Compound	Space group	Method	Result
Al₃AuCo	P3m1, trigonal	EAM (force field)	unit cell volume 84.69 Å³; number of formula units Z 1; volume per atom 16.94 Å³
AgSc₅Se₈	F-43m, cubic	r2SCAN	volume of the unit cell 1423 Å³; number of atoms in the cell 56